Crystal  Space group  System  Functional  Remark  Result
tetragonal La$_{2}$Cu$_{2}$Al  P4/mbm  -  DFT-r2SCAN  -  mean Bader basin volume (La) 23.5 Å³; mean Bader basin volume (Cu) 21.0 Å³; mean Bader basin volume (Al) 27.0 Å³
RuO4  C2/c  at 1.5 GPa  DFT (LDA)  -  volume 12.5 Å³ per atom
V4Al2CN  P-3m1  -  DFT-r2SCAN  -  resistivity times mean free path along worst axis 43.8 ×10⁻¹⁶ Ω m²
cubic AlP(110) with an orthorhombic Pb$_{2}$OClF(010) overlayer  -  -  r2SCAN+rVV10  -  work of separation 0.724 J/m²; shortest distance across 2.30 Å; interface dipole -0.464 eV
AgAlO2  Pna21  -  DFT-PBEsol  doubtful  static dielectric constant 9.8
CrB-type NiB(111) with a fcc Al(100) overlayer  -  -  r2SCAN+rVV10  -  work of separation 2.78 J/m²; shortest distance across 2.15 Å; contact potential -1.10 eV
monoclinic Mn$_{3}$Sn(PO$_{4}$)$_{4}$  Pm  -  r2SCAN+U  -  calculated least direct gap 0.54 eV
hexagonal TaIrCo  P6$_{3}$/mmc  -  DFT-PBEsol  -  formation energy -0.48 eV per atom
CrNi5  Cmmm  -  DFT-r2SCAN  -  log moment slope with log volume 1.99; hydrostatic bulk modulus 195 GPa
trigonal NiZr$_{3}$S$_{6}$  P-31c  -  DFT-r2SCAN  -  volume 19.7 Å³ per atom
double perovskite LiBa$_{2}$ReO$_{6}$  -  -  DFT-r2SCAN  -  bulk modulus 94 GPa
orthorhombic Ba$_{3}$PtSe$_{2}$  Immm  -  r2SCAN+rVV10  -  rms displacement along one axis at 0 K (Ba) 0.041 Å; rms displacement along one axis at 0 K (Pt) 0.041 Å; rms displacement along one axis at 0 K (Se) 0.046 Å
rhombohedral Ni$_{2}$HfSnO$_{6}$  R3  -  r2SCAN+U  -  highest phonon frequency 727 cm-1; highest longitudinal phonon frequency at gamma 727 cm-1; mean phonon frequency 353 cm-1; Debye temperature of the mean phonon frequency 677 K; widest phonon gap 55 cm-1; zero point energy 65.7 meV/atom
orthorhombic Ca$_{2}$RuIrGe$_{2}$  Ibam  (010)-oriented surface, terminated by Ca over Ge  DFT-r2SCAN  -  tensile surface stress averaged over directions 0.8 N/m
NiCo2S4  Fd-3m  -  DFT-r2SCAN  -  superconducting temperature at other mu star (0.10) 0.36 K; superconducting temperature at other mu star (0.16) 0.00 K
rhombohedral CaPbAlNbO$_{6}$  R3  N on the O site ($\mathrm{N_{O}}$)  r2SCAN, against HSE06's band edges  -  defect's donor level, below the conduction-band bottom 2.98 eV; defect's acceptor level, above the valence-band top 1.02 eV; depth of N's deepest level 1.02 eV